First-principles data

We ran DFT (r2SCAN) on CaNbRh2 [P4/mmm, #123] and found that its EFG V_zz (Ca) is -3.86 ×10²¹ V/m², its EFG asymmetry (Ca) is 0.00, its abs(C_Q) for Ca is 3.81 MHz, its highest NQR transition frequency for Ca is 0.817 MHz, its EFG V_zz (Nb) is 1.67 ×10²¹ V/m² and its EFG asymmetry (Nb) is 0.00.